Simulation summary

[r2SCAN+rVV10] C20H10BF2N3S4 in P-1, no. 2, self-localized hole: trapping energy = 0.09 eV
[r2SCAN+rVV10] GaAs(110) (F-43m) on a Ga7Te10(01-12) (R32) substrate: work of separation = 0.49 J/m², shortest distance across = 2.39 Å, interface dipole = -0.21 eV
[r2SCAN meta-GGA] Ti2Fe2Ru2GaAl in P-4m2, no. 115: states at the Fermi level = 0.28 per eV per atom
[HSE06 hybrid DFT] K2AgCoF6 in Immm, no. 71: calculated least direct gap = 2.05 eV
[HSE06 with spin–orbit coupling] GaAs/Al0.75Ga0.25As0.75P0.25 heterojunction grown on GaAs(001): electron barrier from the first layer into the second = 0.096 eV, hole barrier from the first layer into the second = 0.519 eV, calculated first layer's gap = 1.304 eV, calculated second layer's gap = 1.919 eV
[r2SCAN meta-GGA] GeO2, interstitial fluorine diffusion, α-quartz, charge state +1 (remark: this method missed its lab check): migration barrier (along [0 0 1]) = 0.99 eV
[r2SCAN meta-GGA] Ba2Ag5Zn5 in Amm2: shear modulus = 20.0 GPa, Young's modulus = 53.6 GPa, Poisson ratio = 0.34, density = 7.35 g/cm³, hydrostatic bulk modulus = 55.9 GPa, universal anisotropy index = 0.23
[r2SCAN+rVV10] BaS(100) (Fm-3m) on a Ba2ZrO4(001) (I4/mmm) substrate: work of separation = 0.48 J/m², shortest distance across = 2.77 Å, interface dipole = 0.93 eV